Simulation summary

Q: What does PET-OMat-S (machine-learned potential) give for B2 TaMo?
A: The volume of the conventional unit cell is 33.69 Å³ and the number of formula units Z is 1.

Q: What does DFT (PBEsol) give for cubic CaPb3 (space group Pm-3m)?
A: The cell volume V is 115.1 Å³ and the number of atoms in the cell is 4.

Q: What does DFT (r2SCAN) give for Ba2NbO3N (space group Cmcm)?
A: The conventional cell volume (Z = 4) is 457.5 Å³.

Q: What does DFT (PBEsol) give for rhombohedral Sr3SiN3 (space group R-3)?
A: The cell volume V (hexagonal axes) is 750.8 Å³ and the number of atoms in the cell is 42.

Q: What does DFT (PBEsol) give for tetragonal Ti2TaMo3 (space group P4mm)?
A: The unit-cell volume is 94.69 Å³ and the number of atoms in the cell is 6.

Task: estimate the vdW-DF-cx result for trigonal RhCo2 (space group P-3m1).
Answer: cell volume V 35.52 Å³, number of atoms in the cell 3 and volume per atom 11.84 Å³

Task: estimate the MS-PBEl result for trigonal Fe5Sn (space group P-3m1).
Answer: cell volume V (6 atoms) 77.56 Å³ and volume per atom 12.93 Å³

Task: estimate the DFT (PBEsol) result for Sr6InGa2Si3 (space group C2).
Answer: volume of the unit cell 702.9 Å³ and number of atoms in the cell 24

Q: What does DFT (PBEsol) give for orthorhombic ZrTa (space group Cmmm)?
A: The conventional cell volume is 77.74 Å³, the number of formula units Z is 2 and the volume per atom is 19.43 Å³.

Task: estimate the DFT (PBEsol) result for L10 TiGa (space group P4/mmm).
Answer: unit-cell volume 30.23 Å³ and number of atoms in the cell 2

Q: What does MACE-MPA-0 (machine-learned potential) give for monoclinic Rb3AlGa2O6 (space group C2/m)?
A: The volume of the conventional unit cell (Z = 2) is 319.5 Å³.

Task: estimate the DFT (PBEsol) result for SnSi9 (space group I-4).
Answer: unit cell volume (20 atoms) 424.3 Å³

Task: estimate the PET-OMat-S (machine-learned potential) result for HgBr3 (space group C2).
Answer: unit cell volume 704.2 Å³ and number of atoms in the cell 16

Q: What does DFT (r2SCAN) give for monoclinic NdCuSe2 (space group P21/c)?
A: The unit cell volume is 359.7 Å³ and the number of formula units Z is 4.

Task: estimate the GFN1-xTB (tight binding) result for hexagonal Ti4InN3 (space group P63/mmc).
Answer: volume of the conventional unit cell (16 atoms) 154.7 Å³

Q: What does r2SCAN+rVV10 give for triclinic Cs6Ni2O7 (space group P-1)?
A: The conventional cell volume is 332.9 Å³ and the number of atoms in the cell is 15.

Task: estimate the DFT (r2SCAN) result for trigonal Pt5Al2O4 (space group P-3m1).
Answer: unit cell volume 131.3 Å³ and number of atoms in the cell 11

Q: What does DFT (r2SCAN) give for rhombohedral Tl4MnRu3O14 (space group R-3m)?
A: The conventional cell volume (hexagonal axes) is 783.4 Å³ and the number of formula units Z is 3.

Task: estimate the DFT (r2SCAN) result for hexagonal Mo2TcC3 (space group P-62m).
Answer: unit-cell volume 60.90 Å³, number of formula units Z 1 and volume per atom 10.15 Å³

Task: estimate the BEEF-vdW result for hexagonal TaReSi (space group P-62m).
Answer: unit cell volume (Z = 3) 134.9 Å³ and volume per atom 14.99 Å³

Task: estimate the DFT (PBEsol) result for LaGdCuO4 (space group Cmmm).
Answer: cell volume V 370.7 Å³, number of formula units Z 4 and volume per atom 13.24 Å³

Task: estimate the DFT (r2SCAN) result for chalcopyrite CdGeAs2.
Answer: unit-cell volume 405.0 Å³, number of formula units Z 4 and volume per atom 25.31 Å³

Q: What does rev-vdW-DF2 give for Mg3CdO4 (space group Pm-3m)?
A: The unit cell volume is 85.62 Å³, the number of atoms in the cell is 8 and the volume per atom is 10.70 Å³.

Q: What does DFT (r2SCAN) give for rhombohedral MgCdO2 (space group R-3m)?
A: The conventional cell volume (hexagonal axes) is 134.2 Å³ and the number of atoms in the cell is 12.